DFT results

RbNi2In9 in P6/mmm was studied in derived from VASP (r2SCAN) and from the RPA on formation and cohesion (on r2SCAN's orbitals), where its RPA–DFT formation energy discrepancy equals 0.038 eV/atom.